Cu3GeS4 (space group Pmn21) by r²SCAN+rVV10 -> cell volume V 283.8 Å³, number of atoms in the cell 16, volume per atom 17.74 Å³
Ac2RuIn (space group Pmmn) by r²SCAN+rVV10 -> unit cell volume 244.6 Å³, number of formula units Z 2